DFT results

compound & space group & method & result \\
\hline
Pd3Al & Pm-3m & DFT-PBEsol & volume of the conventional unit cell (Z = 1) 56.99 Å³ \\
AuInTe2 & I-42m & DFT (r2SCAN) & volume of the conventional unit cell (16 atoms) 558.4 Å³ \\